First-principles data

With DFT-r2SCAN, we obtain for LaCo$_{4}$B (space group P6/mmm) a magnetization M of 0.71 Bohr magnetons per atom. When LaCo4B (P6/mmm) is measured, the saturation moment per atom is 0.533 μB (CeCo4B type).